Formula; Symmetry; Theory; Remark; Result
UMn4Al8; I4/mmm; r2SCAN; doubtful; "unit cell volume (Z = 2) 404.8 Å³; volume per atom 15.57 Å³"
SiP; R3m; r²SCAN+rVV10; -; "cell volume (hexagonal axes) 245.7 Å³; number of formula units Z 6"
ErPdGa2; Cmcm; PBE; -; "volume of the conventional unit cell 294.7 Å³; number of formula units Z 4"
Mg5SSe4; R3m; r2SCAN; -; unit cell volume (hexagonal axes, 30 atoms) 766.2 Å³
In4P3Bi; P-43m; LDA; -; "conventional cell volume (8 atoms) 218.7 Å³; volume per atom 27.34 Å³"
KNaH2; P4/mmm; LDA; -; "conventional cell volume 68.50 Å³; number of atoms in the cell 4"
Cd5HgS2Se4; P3m1; PET-OMAD-S (machine-learned potential); -; "unit cell volume 325.0 Å³; number of atoms in the cell 12; volume per atom 27.08 Å³"
W2RuNi; I4/mmm; HSE06; -; unit-cell volume (8 atoms) 110.2 Å³
Er2Mn2Fe15; P63/mmc; r2SCAN; -; unit cell volume (Z = 2) 526.3 Å³
Sn3Ge5; P3m1; PBEsol; -; "cell volume 216.8 Å³; number of formula units Z 1"
KHoTi2O6; Pmc21; PBEsol; -; "unit cell volume 227.2 Å³; number of atoms in the cell 20"
Zn4SeSPo2; I-4; PET-MAD-S 1.6+D3(BJ) (machine-learned potential); -; cell volume V (16 atoms) 405.8 Å³
Ta2Ga5Al; P21; r²SCAN+rVV10; -; cell volume (16 atoms) 246.6 Å³
Ba3Ru2O10; P3; r2SCAN; -; "cell volume V (Z = 3) 822.6 Å³; volume per atom 18.28 Å³"
Ru3Co2; P-3m1; MACE-MPA-0 (machine-learned potential); -; "conventional cell volume 69.02 Å³; number of atoms in the cell 5"
Co2NiAl; Fm-3m; PBEsol; -; "unit cell volume 174.1 Å³; number of formula units Z 4; volume per atom 10.88 Å³"
BaYPd4; F-43m; PBEsol; -; "cell volume V (24 atoms) 463.5 Å³; volume per atom 19.31 Å³"
Ni5S8; F-43m; r2SCAN; -; "volume of the unit cell 826.3 Å³; number of formula units Z 4"
Y2B; R-3m; PBEsol; -; "unit cell volume (hexagonal axes) 217.7 Å³; number of formula units Z 3"
HoCo3B2; P6/mmm; PBEsol; -; cell volume (6 atoms) 62.50 Å³
Sc7Ru2Te2; Imm2; HSE06; -; "volume of the unit cell 482.9 Å³; number of formula units Z 2; volume per atom 21.95 Å³"
cadmium indium telluride; I4/m; PET-OMAD-S (machine-learned potential); -; "cell volume 471.0 Å³; number of formula units Z 2"
La6Au2Al; Immm; r2SCAN; -; "unit cell volume 1144 Å³; number of formula units Z 4"
KCd(CO3)F; P-6c2; r2SCAN; -; "unit cell volume (Z = 2) 202.4 Å³; volume per atom 14.46 Å³"